First-principles data

At the DFT-r2SCAN level, BaPdNp₂S₄ [Cmcm, orthorhombic] shows a ΔE_hull of 0.0 meV atom⁻¹, a cohesive energy (E_coh) of 5.31 eV atom⁻¹, a ρ_calc of 7.18 g cm⁻³ and an E_form (SOC) of -1.924 eV atom⁻¹. According to DFT-r2SCAN, NaLi₂YSb₂ [P3̄m1, trigonal] has a ΔE_hull of 0.0 meV atom⁻¹, a cohesive energy (E_coh) of 3.18 eV atom⁻¹, a ρ_calc of 4.48 g cm⁻³ and an E_form (SOC) of -0.937 eV atom⁻¹. According to r²SCAN+rVV10, NaBaScCl₆ [P3̄1c, trigonal] has a ΔE_hull of 38 meV atom⁻¹, a cohesive energy (E_coh) of 4.28 eV atom⁻¹ and a ρ_calc of 2.67 g cm⁻³. In the lab, BaRe2O8 (phase not stated) shows a density of 5.91 g/cm³. At the r²SCAN+rVV10 level, BaRe₂O₈ [P3̄m1, trigonal] shows a ΔE_hull of 54 meV atom⁻¹, a cohesive energy (E_coh) of 5.89 eV atom⁻¹, a ρ_calc of 5.46 g cm⁻³ and an E_form (SOC) of -2.151 eV atom⁻¹.